formula	space group	theory	result
Ir1 Re1	P-6m2	r2SCAN	cell volume 28.66 Å³; number of formula units Z 1
VO2	Pmn21	r2SCAN+U	cell volume 59.22 Å³; number of formula units Z 2
NbMoCuAl3	P63mc	r2SCAN	cell volume 173.8 Å³; number of formula units Z 2
Cd2 Hg1 S3	Imm2	vdW-DF3-opt2	cell volume (Z = 2) 308.8 Å³
SrLaPdPt	Amm2	r2SCAN	cell volume 208.6 Å³; number of atoms in the cell 8; volume per atom 26.08 Å³
Ca2 Ga4 La1	Immm	r2SCAN	cell volume 354.9 Å³; number of formula units Z 2
Al2 Mg1 Se2 Te2	C2	SCAN	cell volume (14 atoms) 406.1 Å³
Pd3Pb	Pm-3m	vdW-DF-cx	cell volume 66.32 Å³; number of formula units Z 1
In1 Mg1 Pt1	I4mm	rMS-RPBEl	cell volume 108.1 Å³; number of formula units Z 2; volume per atom 18.01 Å³
Lu2Co3NiSi4	I212121	PET-OMat-S (machine-learned potential)	cell volume (Z = 4) 571.2 Å³
Ge1 Si1 Sn2	Imm2	HSE06	cell volume 445.6 Å³; number of formula units Z 4; volume per atom 27.85 Å³
S6 Sb3 V1	P2<sub>1</sub>/m	r2SCAN+rVV10	cell volume (Z = 2) 481.0 Å³; volume per atom 24.05 Å³
Ga1 Mg1 Ni2	P4<sub>2</sub>/mmc	PBEsol	cell volume (16 atoms) 202.2 Å³
bcc Nb	-	MACE-MPA-0 (machine-learned potential)	cell volume 36.50 Å³; number of atoms in the cell 2
Al2 Ga1 In3 N6	P3m1	PET-MAD-S 1.6+D3(BJ) (machine-learned potential)	cell volume (Z = 2) 310.9 Å³
AgHg2AsCl2	I-42d	r2SCAN	cell volume (24 atoms) 701.8 Å³
Co1 In1 Ir1 S4	P4<sub>1</sub>22	r2SCAN+rVV10	cell volume (28 atoms) 532.0 Å³; volume per atom 19.00 Å³
stannite-type Cu<sub>2</sub>CdSnTe<sub>4</sub>	-	r2SCAN+rVV10	cell volume (Z = 2) 475.7 Å³
I1 Na1	Fm-3m	MACE-MPA-0 (machine-learned potential)	cell volume 279.0 Å³; number of formula units Z 4
Au2 Ba1 Ga2	I4/mmm	r2SCAN	cell volume (Z = 2) 232.0 Å³
O4 Ti1 V1	C2/m	r2SCAN+U	cell volume (Z = 4) 281.8 Å³
Ge2 Hg1 Pb3 Te6	C2/m	r2SCAN	cell volume 742.5 Å³; number of formula units Z 2
ScZn2	P6/mmm	OFR2	cell volume 50.07 Å³; number of atoms in the cell 3
Cs2AgNbSe4	Fddd	r2SCAN+rVV10	cell volume (64 atoms) 2205 Å³